r2SCAN meta-GGA predicts that CsOsNbO6 (Imma, #74) has a magnetic transition temperature (MFA) of 221 K, a Curie–Weiss temperature of 221 K and a bandwidth of spin-wave excitations of 128 meV.
r²SCAN+rVV10 gives MgPTe3 (R-3, #148) a single-crystal elastic constant C11 of 73.4 GPa, a single-crystal elastic constant C12 of 19.1 GPa, a single-crystal elastic constant C13 of 9.7 GPa, a single-crystal elastic constant C33 of 26.4 GPa, a single-crystal elastic constant C44 of 10.7 GPa and a single-crystal elastic constant C14 of -0.3 GPa.
r2SCAN meta-GGA predicts that Zr3PtPdNiGa3 (P-62m, #189) has a formation energy from the elements of -0.9 eV atom⁻¹.
r²SCAN+rVV10 predicts that La5InTe4 (I4/m) has an average interband dielectric loss factor ε″ over the 800–2500 nm band of 15.
r²SCAN+rVV10 gives TlLaP2S6 (P2_1/c, #14) an electron density-of-states effective mass of 4.1 m_e, a conduction-band effective DOS at room temperature of 2.1e+20 per cm³, an E_CB2 − E_CB1 of 0.00 eV, an effective mass of a hole (m*_h) of 2.5 m_e, a hole DOS effective mass of 4.1 m_e and a VB effective density of states at room temperature of 2e+20 per cm³.
r²SCAN+D3(BJ)-ATM gives Ga2Sc3N5 (R3m, #160) (on the lattice of Ga2Al3N5) a computed lowest direct bandgap of 3.388 eV.
r2SCAN meta-GGA predicts that ZnCd4S2Se3 (Imm2, #44) (remark: doubtful) has a total (electronic + ionic) dielectric constant of 10.
r2SCAN meta-GGA predicts that V3Mo2Pd (P4/mmm, #123) has a V 3d projected DOS at the Fermi level (states/eV per V atom) of 0.88, a Mo 4d projected DOS at the Fermi level (states/eV per Mo atom) of 0.37 and a Pd 4d projected DOS at the Fermi level (states/eV per Pd atom) of 0.34.
HSE06 hybrid DFT gives a substitutional In impurity at the Ga site next to a substitutional Si impurity at the Ga site in GaAs (gallium arsenide) an association energy (In_Ga[0] + Si_Ga[+] -> (In_Ga–Si_Ga)[+], energy released on pairing) of 0.02 eV.
r2SCAN meta-GGA gives the (111) surface of MgAg2Ga (Fm-3m) (ending in half a plane of Mg over Ag) a surface energy per unit area of 1.0 J/m².
HSE06 hybrid DFT gives TlNiInF6 (P312, #149) a max. abs. magnetic moment per Ni atom (within atomic spheres) of 1.76 Bohr magnetons.
r²SCAN with spin–orbit coupling gives Ag5BiF8 (I-4m2, #119) (remark: The holes are so heavy that they may hop rather than move in bands, which the calculation assumes) a thermoelectric power of the undoped crystal at 900 K with density-of-states scattering of -1016 uV/K.
r²SCAN+rVV10 gives C10H8Dy2N4O14S (C2/c, #15) a hole DOS effective mass of 3.8 m_e, a VB effective density of states at room temperature of 1.9e+20 per cm³ and an energy offset between the first and second valence bands of 0.00 eV.
r2SCAN meta-GGA predicts that a Hf2V3N5(103) slab (C2/m, #12) has a work function φ of 2.8 eV.
r2SCAN meta-GGA gives LuY3O6 (C2, #5) a n (E ∥ b) of 1.943, an index of refraction (polarization at polar angle 57° from z, azimuth 0° from x) of 1.944 and an index of refraction (polarization at polar angle 33° from z, azimuth 180° from x) of 1.945.
r²SCAN with HSE06 band edges gives Al on Zn's site in Mg3ZnO4 (Cm) (in the growth that favours it most) (remark: further charges may be stable) a defect formation energy at mid-gap of -0.72 eV.
BEEF-vdW gives Sr3InO (Pm-3m) a lowest zone-centre optic mode frequency (negative when imaginary) of 83.64 cm^-1.
r²SCAN+U predicts that ScV2O6 (Cm, #8) has a Sc 3d PDOS per atom integrated over occupied states of 1.1, an occupied Sc 3d band centre relative to the VBM of -4.57 eV, a V 3d PDOS per atom integrated over occupied states of 2.9, an occupied V 3d band centre relative to the VBM of -4.84 eV, an O 2p PDOS per atom integrated over occupied states of 4.8 and an occupied O 2p band centre relative to the VBM of -4.31 eV.
r2SCAN meta-GGA predicts that Y5C (R-3m) (+1.2% uniaxial strain along [1-100]) has a cell parameter a of 3.631 Å, a c lattice constant of 45.37 Å, a D_calc of 4.426 g/cm3, a mean NN distance of 3.027 Å, a shortest C–neighbor distance in the first coordination shell of 2.478 Å and a longest center-to-vertex distance in the C coordination polyhedron of 2.497 Å.
r²SCAN+rVV10 gives Cu2MgSnTe4 (P-42m, #111) (remark: may be too low, without LO-TO splitting) a phonon cutoff frequency of 292 cm^-1.
RPBE gives a Fe3Pd4(112) slab (C2/m, #12) (slab: large) a S adsorption energy (RPBE) of -1.683 eV.
r²SCAN shifted to the HSE06 gap gives Sr3VN3 (P6_3/m, #176) an ordinary refractive index at 589 nm of 2.42 and a real part of the refractive index for E ∥ c at 589 nm of 2.82.
r²SCAN+rVV10 shifted to the HSE06 gap predicts that Tl5BrCl4 (R-3m) has a photon energy at which the direct absorption coefficient reaches 1 μm⁻¹ of 2.96 eV, a computed absorption onset energy minus bandgap of 0.05 eV, a photon energy at which the direct absorption coefficient reaches 10 μm⁻¹ of 3.96 eV, an α at 589 nm (direct transitions only) of 0.00 per μm and a maximum theoretical PV efficiency for a 0.5-micrometer-thick absorber (direct absorption only) of 5.0 %.
r2SCAN meta-GGA predicts that SrCaAg4 (Imm2, #44) has a Sr 4d projected DOS at the Fermi level (states/eV per Sr atom) of 0.49, a Ca 3d projected DOS at the Fermi level (states/eV per Ca atom) of 0.34 and an Ag 4d projected DOS at the Fermi level (states/eV per Ag atom) of 0.026.
DFT (PBEsol) gives Fe3C2 (Cmcm) an electronic DOS in a window of about ±0.2 eV centered on the Fermi energy of 0.641 states/eV per atom, a spin polarization P close to the Fermi level of -54.66 % and a largest atomic spin magnetic moment of 1.622 Bohr magnetons.
r2SCAN meta-GGA predicts that In2RhS4 (Imma, #74) has a single-crystal elastic constant C44 of 40.3 GPa, a single-crystal elastic constant C55 of 29.3 GPa and a single-crystal elastic constant C66 of 15.4 GPa.
r2SCAN meta-GGA predicts that a film of HfNi2Ga on c-BN(110) has an interface energy of 3.26 J/m².
r2SCAN meta-GGA predicts that the 193Ir Mössbauer spectrum of K2Tl2IrO6 (C2/m, #12) has an Ir isomer shift relative to Ir metal of -0.25 mm/s.
r²SCAN+rVV10 predicts that CsCu2IBrCl (P2_1/m, #11) has a Br 4p PDOS per atom integrated over occupied states of 5.7, an occupied Br 4p band centre relative to the VBM of -3.08 eV, a Cl 3p PDOS per atom integrated over occupied states of 5.7 and an occupied Cl 3p band centre relative to the VBM of -3.79 eV.
r2SCAN meta-GGA gives MgHf2Rh2 (P4/mbm, #127) an average interband dielectric loss factor ε″ over the 800–2500 nm band of 32.
AM05+U gives CdGa2SnAs4 (I-42m, #121) a computed band-gap energy of 0.0 eV.
r2SCAN meta-GGA predicts that ZnGa2GeN4 (Pmn2_1, #31) has a formation energy from the elements of -0.5 eV atom⁻¹.